Calculated properties

At the SevenNet-l3i5 (machine-learned potential) level, Na2Mg2CS (P4mm) shows a cell volume V (6 atoms) of 108.4 Å³.

At the DFT (r2SCAN) level, Co2GaSn (Fm-3m) shows a unit-cell volume (16 atoms) of 214.2 Å³.

At the r²SCAN+rVV10 level, SbS (P63/mmc) shows a conventional cell volume of 89.08 Å³, a number of atoms in the cell of 4 and a volume per atom of 22.27 Å³.

At the DFT-LDA level, Ru (Fm-3m) shows a unit cell volume (4 atoms) of 52.87 Å³ and a volume per atom of 13.22 Å³.

According to PET-OMAD-S (machine-learned potential), ordered W0.375Mo0.625N (Cm) has a unit cell volume (32 atoms) of 316.9 Å³.

According to r²SCAN+D3(BJ), ordered InP0.5As0.5 (P-4m2) has a unit-cell volume (4 atoms) of 106.6 Å³.

At the SevenNet-l3i5 (machine-learned potential) level, TiRu3Al6 (Amm2) shows a unit cell volume (Z = 2) of 287.1 Å³.

According to PET-MAD-S 1.6 (machine-learned potential), CaZrGe2Si2 (Imm2) has a cell volume V (Z = 2) of 239.9 Å³.

At the DFT (r2SCAN) level, Ta2CuNiAl8 (P4/mmm) shows a volume of the conventional unit cell of 223.1 Å³, a number of formula units Z of 1 and a volume per atom of 18.59 Å³.

At the DFT-LDA level, MnZn (Pm-3m) (remark: not the ground state) shows a volume of the unit cell of 24.15 Å³ and a number of formula units Z of 1.

According to DFT-LDA, CuAl2Se4 (R-3m) has a unit cell volume (hexagonal axes, Z = 3) of 462.1 Å³.

According to DFT (r2SCAN), Zr3Co4Si4 (I4/mmm) has a cell volume (22 atoms) of 311.5 Å³ and a volume per atom of 14.16 Å³.

According to hybrid DFT (HSE06), MgAu2In (Fm-3m) has a unit-cell volume of 299.4 Å³ and a number of atoms in the cell of 16.

According to r²SCAN+rVV10, Pt3P4 (R-3m) has a unit cell volume (hexagonal axes, 21 atoms) of 341.2 Å³.

At the DFT (r2SCAN) level, Hf4NbRu5 (P4/mmm) shows a conventional cell volume (10 atoms) of 166.1 Å³ and a volume per atom of 16.61 Å³.

According to MACE-MPA-0+D3(BJ) (machine-learned potential), rosiaite-type CaSb2O6 has a cell volume V of 121.6 Å³ and a number of formula units Z of 1.

According to SevenNet-l3i5 (machine-learned potential), orthorhombic Ni2Ge has a unit cell volume (12 atoms) of 142.2 Å³ and a volume per atom of 11.85 Å³.

According to PET-OMat-S (machine-learned potential), orthorhombic PdGe has a unit cell volume (8 atoms) of 133.0 Å³.

According to r²SCAN+U, CaCoO2 (R-3m) has a unit-cell volume (hexagonal axes) of 137.6 Å³ and a number of formula units Z of 3.

According to EAM (force field), Ti3Ni2Ag3 (P-62m) has a conventional cell volume of 130.6 Å³ and a number of atoms in the cell of 8.

According to SevenNet-l3i5 (machine-learned potential), Ta7Co6 (R-3m) has a conventional cell volume (hexagonal axes) of 562.2 Å³ and a number of atoms in the cell of 39.

At the DFT (PBEsol) level, Zn3Cu2O5 (Immm) shows a cell volume (Z = 2) of 199.8 Å³.

According to DFT (PBEsol), KCuF6 (R-3) (remark: doubtful: two programs disagree under PBEsol) has a unit-cell volume (hexagonal axes, 24 atoms) of 332.9 Å³.

At the SevenNet-0 (machine-learned potential) level, Fe6SiGe2 (P-62m) shows a unit cell volume (Z = 1) of 111.4 Å³.